Y2Ni4IrAs3 (P-4m2) | DFT (r2SCAN) | unscreened plasma energy of free electrons 3.36 eV | least unscreened plasma energy over polarisations 1.40 eV | lowest plasmon 17.15 eV | plasmonic quality −ε1/ε2 at 633 nm 0.02 | sunlight absorbed by an opaque piece 43 % | daylight through a 10 nm film 29 %
Sc2RuGeSi (C2/m) | DFT (r2SCAN) | unscreened plasma energy of free electrons 2.07 eV | least unscreened plasma energy over polarisations 1.64 eV | lowest plasmon 17.65 eV | sunlight absorbed by an opaque piece 51 % | daylight through a 10 nm film 28 % | width of hyperbolic range 0.00 eV
Zr5Co2Ir (I4/mcm) | DFT (r2SCAN) | unscreened plasma energy of free electrons 2.48 eV | least unscreened plasma energy over polarisations 2.39 eV | lowest plasmon 16.65 eV | plasmonic quality −ε1/ε2 at 633 nm 0.11 | sunlight absorbed by an opaque piece 38 % | daylight through a 10 nm film 20 %
Zn2Ga3Al4 (C2/m) | DFT (r2SCAN) | unscreened plasma energy of free electrons 10.73 eV | least unscreened plasma energy over polarisations 10.35 eV | lowest plasmon 14.74 eV | plasmonic quality −ε1/ε2 at 633 nm 1.8 | sunlight absorbed by an opaque piece 9 % | daylight through a 10 nm film 7 %
Y3Mg3C (Fd-3m) | DFT (r2SCAN) | unscreened plasma energy of free electrons 1.85 eV | lowest plasmon 12.36 eV | plasmonic quality −ε1/ε2 at 633 nm 0.43 | sunlight absorbed by an opaque piece 42 % | daylight through a 10 nm film 34 % | mean interband ε2 from 800 to 2500 nm 34
La2Pd3Ge (Fmmm) | DFT (r2SCAN) | unscreened plasma energy of free electrons 2.71 eV | least unscreened plasma energy over polarisations 2.08 eV | lowest plasmon 10.88 eV | plasmonic quality −ε1/ε2 at 633 nm 0.12 | sunlight absorbed by an opaque piece 44 % | daylight through a 10 nm film 34 %
BaPd3Au2 (P6/mmm) | DFT (r2SCAN) | unscreened plasma energy of free electrons 3.80 eV | least unscreened plasma energy over polarisations 2.91 eV | lowest plasmon 4.98 eV | width of clear window above plasmon 0.00 eV | sunlight absorbed by an opaque piece 47 % | daylight through a 10 nm film 26 %
HfPd8Al2 (Immm) | DFT (r2SCAN) | unscreened plasma energy of free electrons 4.33 eV | least unscreened plasma energy over polarisations 3.88 eV | plasmonic quality −ε1/ε2 at 633 nm 0.06 | sunlight absorbed by an opaque piece 42 % | daylight through a 10 nm film 23 % | width of hyperbolic range 0.00 eV
Pd3Te2 (Cmcm) | DFT (r2SCAN) | unscreened plasma energy of free electrons 4.85 eV | least unscreened plasma energy over polarisations 3.52 eV | lowest plasmon 16.37 eV | plasmonic quality −ε1/ε2 at 633 nm 0.83 | sunlight absorbed by an opaque piece 35 % | daylight through a 10 nm film 38 %
MgPd2Zn (P4/mmm) | DFT (r2SCAN) | unscreened plasma energy of free electrons 6.33 eV | least unscreened plasma energy over polarisations 5.49 eV | plasmonic quality −ε1/ε2 at 633 nm 0.73 | sunlight absorbed by an opaque piece 30 % | daylight through a 10 nm film 36 % | width of hyperbolic range 0.00 eV
Y3Al4 (Cmcm) | DFT (r2SCAN) | unscreened plasma energy of free electrons 2.53 eV | least unscreened plasma energy over polarisations 2.04 eV | lowest plasmon 13.39 eV | plasmonic quality −ε1/ε2 at 633 nm 0.02 | sunlight absorbed by an opaque piece 44 % | daylight through a 10 nm film 31 %
RhPt3 (Pm-3m) | DFT (r2SCAN) | unscreened plasma energy of free electrons 8.00 eV | plasmonic quality −ε1/ε2 at 633 nm 0.87 | sunlight absorbed by an opaque piece 21 % | daylight through a 10 nm film 14 % | mean interband ε2 from 800 to 2500 nm 53